Calculated properties

Crystal  Symmetry  Case  Theory  Result
Hg₃ZnTe₄  Pm  -2.4% uniaxial strain parallel to [100]  r2SCAN  lowest q = 0 optical phonon frequency ν_opt (minus sign if imaginary) 11.03 cm⁻¹
Mg₂SeTe  I4̄2d  -  PBEsol  lowest q = 0 optical phonon frequency ν_opt (minus sign if imaginary) 58.58 cm⁻¹; κ_l,avg (300 K) 7.142 W/mK; basal-plane (⊥ c) lattice thermal conductivity at room temperature 7.272 W/mK; lattice thermal conductivity in the c direction at room temperature 6.880 W/mK; average κ_L at room temperature (isotopically pure) 7.375 W/mK
Hg₃ZnS₂Te₂  Pmm2  -  PBEsol  lowest q = 0 optical phonon frequency ν_opt (minus sign if imaginary) 11.88 cm⁻¹
Sc₂HfO₂  Immm  -  PBEsol  lowest q = 0 optical phonon frequency ν_opt (minus sign if imaginary) 126.2 cm⁻¹
SrPdF₆  Fm3̄m  +3% (001) biaxial strain, out-of-plane dimension fixed  HSEsol  lowest q = 0 optical phonon frequency ν_opt (minus sign if imaginary) 41.19 cm⁻¹
V5Mo2  R-3m  on the lattice of Nb5Mo2  PBEsol  lowest q = 0 optical phonon frequency ν_opt (minus sign if imaginary) 130.0 cm⁻¹
PbN₃Cl  P2₁/m  +2.4% uniaxial deformation along [001], cell otherwise fixed  PBEsol  lowest q = 0 optical phonon frequency ν_opt (minus sign if imaginary) 27.95 cm⁻¹; mean electronic dielectric constant ε_∞ 5.389; directionally averaged long-wavelength refractive index 2.321
TaRuFeTl  F4̄3m  -  MACE-MPA-0 (machine-learned potential)  lowest q = 0 optical phonon frequency ν_opt (minus sign if imaginary) 124.0 cm⁻¹